Simulation summary

Calculations on Am₃Ba₄NaO₁₂ [Im3̄m] with r2SCAN meta-GGA yield a total spin moment of 0.00 μB/formula unit.

With r²SCAN+D4, we obtain for zirconium nitride fluoride (ZrNF) [Pmmn] a magnetic moment of 0.00 μB per formula unit.

With r²SCAN+U, we obtain for nickel chromite (NiCr₂O₄) [P2/m] a net magnetic moment of 2.00 μB per formula unit.

With r²SCAN+rVV10, we obtain for Pt₈Pr₂B [Amm2] (remark: 4f moments left out) a net magnetic moment of 0.00 μB per formula unit.